Simulation summary

[DFT (r2SCAN)] Ba2AuGa3 (No. 69): volume = 29 Å³/atom